Calculated properties

| Crystal | Space group | Case | Functional | Remark | Energy relative to the R3m order with 20% unlike pairs [meV/atom] |
|---|---|---|---|---|---|
| WNb2TaC4 | R-3m | R-3m order with 20% unlike pairs | HSE06 | doubtful: it includes the strain energy of another functional's geometry | -1.588 |